{"compound": "tetragonal AuRh2Zr", "space_group": "P4/mmm", "method": "HSE12s", "cell volume V [Å³]": 62.92, "number of atoms in the cell": 4}
{"compound": "monoclinic As3CdGeIn2Sb", "space_group": "Cm", "method": "PET-OMat-S (machine-learned potential)", "cell volume V [Å³]": 473.0, "number of atoms in the cell": 16}
{"compound": "monoclinic BaF6OV2", "space_group": "Cc", "method": "r2SCAN meta-GGA", "unit cell volume (Z = 4) [Å³]": 527.2}
{"compound": "monoclinic B2FNaO4Zn", "space_group": "P2_1", "method": "r2SCAN+rVV10", "unit cell volume [Å³]": 199.4, "number of formula units Z": 2}
{"compound": "Rb2AcLaSe4", "space_group": "P2/m", "method": "r2SCAN meta-GGA", "conventional cell volume (8 atoms) [Å³]": 283.9}
{"compound": "monoclinic BiLaO6Sc2", "space_group": "Cc", "method": "MACE-MPA-0 (machine-learned potential)", "conventional cell volume (Z = 4) [Å³]": 566.8}
{"compound": "tetragonal O4Sn3Zn", "space_group": "I4mm", "method": "MACE-MPA-0+D3(BJ) (machine-learned potential)", "conventional cell volume [Å³]": 285.6, "number of atoms in the cell": 16}
{"compound": "Cs2InCl5", "space_group": "I4mm", "method": "PET-OMAD-S (machine-learned potential)", "unit cell volume [Å³]": 562.5, "number of atoms in the cell": 16}
{"compound": "tetragonal AlGeNa", "space_group": "P4/nmm", "method": "BEEF-vdW", "unit cell volume [Å³]": 129.8, "number of formula units Z": 2}
{"compound": "tetragonal Mn5Ta4Ti", "space_group": "P4/mmm", "method": "GGA-PBEsol", "unit cell volume (Z = 1) [Å³]": 136.4}
{"compound": "cubic Cu6O8Y", "space_group": "Fm-3m", "method": "r2SCAN meta-GGA", "cell volume V (60 atoms) [Å³]": 784.8}
{"compound": "cubic AlCoZnZr", "space_group": "F-43m", "method": "r2SCAN meta-GGA", "cell volume (16 atoms) [Å³]": 239.4}
{"compound": "hexagonal potassium tetrafluorogallate", "space_group": "P-6", "method": "r2SCAN meta-GGA", "unit cell volume [Å³]": 275.9, "number of atoms in the cell": 18}
{"compound": "orthorhombic C3Ta2V", "space_group": "Immm", "method": "GGA-PBEsol", "cell volume [Å³]": 124.2, "number of atoms in the cell": 12}
{"compound": "triclinic TaTe5Y2", "space_group": "P-1", "method": "r2SCAN+rVV10", "unit cell volume (32 atoms) [Å³]": 1033}
{"compound": "monoclinic Ge3S3Se2Sn3Te", "space_group": "Cm", "method": "r2SCAN meta-GGA", "unit cell volume [Å³]": 616.5, "number of formula units Z": 2, "volume per atom [Å³]": 25.69}
{"compound": "tetragonal BaCuSb", "space_group": "P4/nmm", "method": "r2SCAN meta-GGA", "unit cell volume (Z = 2) [Å³]": 171.8, "volume per atom [Å³]": 28.64}
{"compound": "cubic cesium hexabromoselenate", "space_group": "Fm-3m", "method": "r2SCAN+D3(BJ)-ATM", "unit cell volume (36 atoms) [Å³]": 1247}
{"compound": "tetragonal CsIn2KPb2", "space_group": "P4mm", "method": "DFT-LDA", "volume of the unit cell (6 atoms) [Å³]": 209.2, "volume per atom [Å³]": 34.87}
{"compound": "cubic Be4CoCr", "space_group": "F-43m", "method": "r2SCAN meta-GGA", "cell volume (Z = 4) [Å³]": 210.2}
{"compound": "rhombohedral Mn3O25P6Si2", "space_group": "R-3c", "method": "r2SCAN+U", "cell volume (hexagonal axes, Z = 6) [Å³]": 2748}
{"compound": "Ta2MoOs", "space_group": "Fm-3m", "method": "DFT-LDA", "unit-cell volume [Å³]": 250.3, "number of atoms in the cell": 16}
{"compound": "orthorhombic O6Si2Sn", "space_group": "C222", "method": "MACE-MPA-0 (machine-learned potential)", "unit cell volume (18 atoms) [Å³]": 296.7, "volume per atom [Å³]": 16.49}
{"compound": "InGa5P2As4", "space_group": "Pm", "method": "GFN1-xTB (tight binding)", "unit-cell volume (12 atoms) [Å³]": 284.2}
{"compound": "trigonal RbS2Y", "space_group": "P-3m1", "method": "WC", "cell volume [Å³]": 106.9, "number of formula units Z": 1, "volume per atom [Å³]": 26.72}
{"compound": "trigonal BaLa2Mn3O9", "space_group": "P-3c1", "method": "r2SCAN+U", "unit-cell volume [Å³]": 360.0, "number of formula units Z": 2}
{"compound": "AlZr3Ge2Te3", "space_group": "Pmmn", "method": "r2SCAN meta-GGA", "cell volume V (Z = 2) [Å³]": 394.9, "volume per atom [Å³]": 21.94}
{"compound": "cubic Ba3MgTe4", "space_group": "Pm-3m", "method": "GGA-PBEsol", "conventional cell volume [Å³]": 311.2, "number of atoms in the cell": 8}
{"compound": "orthorhombic calcium silicon nitride", "space_group": "Cmce", "method": "r2SCAN meta-GGA", "conventional cell volume [Å³]": 401.6, "number of formula units Z": 8}
{"compound": "orthorhombic AuCuIrTi", "space_group": "Pmmm", "method": "GGA-PBEsol", "cell volume (Z = 1) [Å³]": 57.10, "volume per atom [Å³]": 14.27}
{"compound": "chalcopyrite ZnSnAs2", "space_group": "I-42d", "method": "rev-vdW-DF2", "volume of the conventional unit cell (Z = 4) [Å³]": 412.5}
{"compound": "GeSb2Te4", "space_group": "I-4m2", "method": "GGA-PBEsol", "unit cell volume [Å³]": 429.6, "number of formula units Z": 2}